Formula, Symmetry, System, Method, Remark, Result
trigonal LiCaYBr6, "P-31c, trigonal", magnesium-on-yttrium substitution (Mg_Y), r2SCAN+rVV10 with HSE06 band edges, further charges may be stable, "spectral width of the emission at T = 300 K (e⁻ capture, initial q = 0) 0.64 eV"
Sr2ZnAl7, P-4m2, -, DFT (PBEsol), without LO-TO splitting, top zone-centre optical mode 374 1/cm
(0 1 3) orthorhombic TaCoSi surface, "Pnma, orthorhombic", non-spin-polarized, DFT (r2SCAN), -, surface energy σ 2.9 J/m^2
monoclinic RbTlGeS3, "C2/m, monoclinic", -, r2SCAN+rVV10 shifted to the HSE06 gap, -, static index of refraction (electronic only) 2.28; ε_∞ 5.21; index of refraction at 589 nm 2.43; static electronic birefringence 0.176; refractive-index anisotropy at 589 nm 0.209; Abbe number V_d 10
cubic TiCoNiZn, "F-43m, cubic", -, DFT (r2SCAN), -, heat of formation -0.4 eV/atom
monoclinic AlSeF7, "Cc, monoclinic", -, DFT (r2SCAN), -, heat of formation -2.7 eV/atom
monoclinic BaZnV2O7, "P21/c, monoclinic", at a temperature of 300 K, DFT (r2SCAN), -, frequency at which the normalised accumulated lattice thermal conductivity for 100 nm crystallites reaches 50% 59 1/cm; frequency at which the normalised accumulated lattice thermal conductivity for 100 nm crystallites reaches 90% 679 1/cm
hexagonal W3N, "P6322, hexagonal", at the lattice parameters of Ti3N, r2SCAN+SOC, -, DOS near E_F (about ±0.2 eV) 0.509 states/eV per atom
hexagonal Sc4AuC2P, "P-6m2, hexagonal", -, DFT (r2SCAN), -, imaginary part of the interband dielectric function at 3 eV 11; imaginary part of the interband dielectric function at 5 eV 7.7
rhombohedral Ta2C, "R-3m, rhombohedral", -, DFT-LDA, -, DOS near E_F (about ±0.2 eV) 0.606 states/eV per atom; mean Fermi speed 3.954 10⁵ m/s
tetragonal Ba2Pt4Zn3In, "P-4m2, tetragonal", -, DFT (r2SCAN), -, 5p orbital population per Ba atom (occupied states) 6.0; occupied Ba 5p band center relative to the Fermi level -13.34 eV; 5d orbital population per Pt atom (occupied states) 9.3; occupied Pt 5d band center relative to the Fermi level -3.02 eV; 3d orbital population per Zn atom (occupied states) 10; occupied Zn 3d band center relative to the Fermi level -7.24 eV
hexagonal TeO3, "P6322, hexagonal", -, DFT (r2SCAN), -, C11 264 GPa; C12 86.8 GPa; C13 104 GPa; C33 349 GPa; C44 166 GPa
hexagonal MgSnB4, "P6/mmm, hexagonal", -, PET-MAD-S 1.6 (machine-learned potential), -, V/N 11 Å³/atom
trigonal KCd2F6, "P-31m, trigonal", -, DFT (r2SCAN), -, Cd magnetic moment 0.11 Bohr magnetons; F magnetic moment 0.14 Bohr magnetons
Mg0.25Cd0.75SiAs2, "I-42d, tetragonal", disordered solid solution, DFT (r2SCAN), -, heat of formation -0.3 eV/atom
(0 0 1) tetragonal Ta4In surface, "I4/m, tetragonal", 3.5-Å-thick slab, WC, -, theoretical band gap 0.0 eV
Ni3Pd4, C2/m, (31-1) surface, DFT (r2SCAN), -, electron work function 4.8 eV
orthorhombic RhIn3, "Cmcm, orthorhombic", -, DFT (r2SCAN), -, CIELAB lightness 79; CIE a* -1; CIE b* -3; metric chroma C*_ab 3
Ni7PdSi8, P-1, interstitial Cl, DFT (r2SCAN), -, ΔV on adding one Cl atom 24.5 Å³; difference in total cell magnetic moment (with minus without one interstitial Cl atom) 0.00 Bohr magnetons
rhombohedral Ba2ZnTeO6, "R-3m, rhombohedral", -, DFT (r2SCAN), -, E above hull 0.0 meV per atom; cohesive energy of the solid 4.69 eV/atom; ρ 6.63 g cm⁻³; formation enthalpy with spin-orbit coupling -2.200 eV/atom
(1 1 2) orthorhombic TiW3 surface, "Immm, orthorhombic", -, DFT (r2SCAN), -, surface energy σ 3.1 J/m^2
tetragonal AgBiCu2F8, "I422, tetragonal", -, DFT (r2SCAN), without LO-TO splitting, top zone-centre optical mode 500 1/cm
ordered Ga0.5Al0.5Se0.5S0.5, -, "two-dimensional crystal, two monolayers in the same orientation, selenium above selenium", r2SCAN+D3(BJ), -, interlayer binding energy E_b of the two sheets 0.244 J/m^2
tetragonal Co2Pd, "I4/mmm, tetragonal", -, DFT (r2SCAN), -, ε′(633 nm) -13; imaginary part of the relative permittivity at 633 nm 22